First-principles data

CoPdAu$_6$ (space group Fm$\bar{3}$m) (double counting: fixed, bands: r2scan, kelvin: 600) was studied in r2SCAN+DMFT at 600 K with a fixed double counting, paramagnetic, where its paramagnet's gap by DMFT equals 0.0 eV, its paramagnet's largest lasting local moment along one axis by DMFT equals 1.80 μB and its largest instantaneous local moment along one axis by DMFT equals 1.94 μB.
Sr$_8$Mo$_8$O$_{23}$ (space group I4/mmm) (double counting: following, bands: r2scan, kelvin: 600) was studied in r2SCAN+DMFT at 600 K, paramagnetic, where its paramagnet's gap by DMFT equals 0.0 eV, its paramagnet's largest lasting local moment along one axis by DMFT equals 0.93 μB and its largest instantaneous local moment along one axis by DMFT equals 1.95 μB.
Within PBEsol+DMFT at 600 K with a fixed double counting, paramagnetic, CoPd$_6$Te (space group Fm$\bar{3}$m) (double counting: fixed, bands: pbesol, kelvin: 600) is found to have a paramagnet's gap by DMFT of 0.0 eV, a paramagnet's largest lasting local moment along one axis by DMFT of 2.00 μB and a largest instantaneous local moment along one axis by DMFT of 2.04 μB.
Within PBEsol+DMFT at 600 K with a fixed double counting, paramagnetic, Cr$_4$CH$_3$ (space group R$\bar{3}$m) (double counting: fixed, bands: pbesol, kelvin: 600) is found to have a paramagnet's gap by DMFT of 0.0 eV, a mass enhancement by DMFT of 2.20, an electronic heat capacity coefficient γ by DMFT, per formula unit of 29.1 mJ/(mol K²), a paramagnet's largest lasting local moment along one axis by DMFT of 1.42 μB and a largest instantaneous local moment along one axis by DMFT of 2.57 μB.
Fe$_{13}$Zn$_3$ (space group Pm$\bar{3}$m) (double counting: fixed, bands: r2scan, kelvin: 600) was studied in r2SCAN+DMFT at 600 K with a fixed double counting, paramagnetic, where its paramagnet's gap by DMFT equals 0.0 eV, its paramagnet's largest lasting local moment along one axis by DMFT equals 2.23 μB and its largest instantaneous local moment along one axis by DMFT equals 2.55 μB.
Within PBEsol+DMFT at 600 K with a fixed double counting, paramagnetic, CaCoCH (space group P4$_2$/mmc) (double counting: fixed, bands: pbesol, kelvin: 600) is found to have a paramagnet's gap by DMFT of 0.0 eV, a mass enhancement by DMFT of 1.60, an electronic heat capacity coefficient γ by DMFT, per formula unit of 10.1 mJ/(mol K²), a paramagnet's largest lasting local moment along one axis by DMFT of 0.35 μB and a largest instantaneous local moment along one axis by DMFT of 1.42 μB.
Within PBEsol+DMFT at 600 K with a fixed double counting, paramagnetic, Ti5Mn3Co2 (space group R-3m) (double counting: fixed, bands: pbesol, kelvin: 600) is found to have a paramagnet's gap by DMFT of 0.0 eV, a mass enhancement by DMFT of 1.28, an electronic heat capacity coefficient γ by DMFT, per formula unit of 15.1 mJ/(mol K²), a lasting local moment by DMFT of 0.23 μB and a largest instantaneous local moment along one axis by DMFT of 1.83 μB.
Hf$_2$ZrNi$_9$ (space group R$\bar{3}$m) (double counting: fixed, bands: pbesol, kelvin: 600) was studied in PBEsol+DMFT at 600 K with a fixed double counting, paramagnetic, where its paramagnet's gap by DMFT equals 0.0 eV, its mass enhancement by DMFT equals 1.25, its electronic heat capacity coefficient γ by DMFT, per formula unit equals 11.6 mJ/(mol K²), its paramagnet's largest lasting local moment along one axis by DMFT equals 0.04 μB and its largest instantaneous local moment along one axis by DMFT equals 1.02 μB.
Within PBEsol+DMFT at 600 K with a fixed double counting, paramagnetic, Fe$_6$Ga$_2$B (space group Fm$\bar{3}$m) (double counting: fixed, bands: pbesol, kelvin: 600) is found to have a paramagnet's gap by DMFT of 0.0 eV, a mass enhancement by DMFT of 3.31, an electronic heat capacity coefficient γ by DMFT, per formula unit of 235.7 mJ/(mol K²), a paramagnet's largest lasting local moment along one axis by DMFT of 1.41 μB and a largest instantaneous local moment along one axis by DMFT of 2.16 μB.
Rh$_2$FeIn (space group Fm$\bar{3}$m) (double counting: fixed, bands: r2scan, kelvin: 600) was studied in r2SCAN+DMFT at 600 K with a fixed double counting, paramagnetic, where its paramagnet's gap by DMFT equals 0.0 eV, its paramagnet's largest lasting local moment along one axis by DMFT equals 3.05 μB and its largest instantaneous local moment along one axis by DMFT equals 3.17 μB.